Simulation summary

| crystal | space group | system | functional | result |
|---|---|---|---|---|
| CoFeO(BO3) warwickite | - | - | HSE | calculated min. direct gap 2.34 eV |
| (101) PdNiSn4 surface | P4/mmm, No. 123 | 7.3 Å film | HISS | calculated band gap 0.0 eV |
| lanthanum fluorocarbonate (La(CO3)F) | P-62m, No. 189 | - | r²SCAN | ordinary refractive index 1.720; n (E ∥ c) 1.843 |
| SrCa2P2 | P-3m1 | (10-11) surface | r²SCAN | specific surface energy 0.6 J/m² |
| W2IrCo | P4/mmm, No. 123 | neutral Ir-on-Co antisite defect, 32-atom cell | BEEF-vdW | near-Fermi-level density of states (DOS, window half-width ≈ 0.4 eV) 0.608 states/eV per atom |
| Hf5Pb | Cmmm, No. 65 | on the lattice of Nb5Pb | HSE | near-Fermi-level density of states (DOS, window half-width ≈ 0.2 eV) 0.885 states/eV per atom |
| Ba2BiOsO6 | R-3 | - | r²SCAN shifted to the HSE06 gap | n(0) 2.41; high-frequency dielectric constant 5.80; real part of the complex refractive index at 589 nm 2.60; birefringence in the long-wavelength limit 0.031; 589 nm birefringence 0.065; energy at which direct absorption first reaches 1 per micrometre 2.48 eV |
| SrAu2Al2 | I4/mmm, No. 139 | - | r²SCAN | shear modulus G 29 GPa; elastic modulus (E) 78 GPa |
| SrLiIn2Sn | I4mm, No. 107 | - | r²SCAN | crystallographic density Dx 5.520 g cm⁻³; ⟨dNN⟩ 2.901 angstrom; a 4.613 angstrom; c-axis length 12.52 angstrom; mean separation ⟨d⟩ between lithium and its 5 closest neighbors 2.785 angstrom |
| C5H6MnN2O6 | P2_1/c, No. 14 | - | r²SCAN+U+rVV10 | nitrogen 2p occupation number per atom 3.2; centre of gravity of the occupied N 2p states with respect to the top of the valence band -5.73 eV; hydrogen 1s occupation number per atom 0.4; centre of gravity of the occupied H 1s states with respect to the top of the valence band -7.80 eV |
| CGe2Si5 | I-42m, No. 121 | +2.25% shear strain between [110] and [001] | GFN1-xTB (tight binding) | lowest optical-branch frequency at the BZ center (negative for an imaginary mode) 134.8 1/cm |
| Ca2Pt3AgAl4 | P-4m2, No. 115 | - | r²SCAN | calculated fundamental gap including spin–orbit effects 0.00 eV |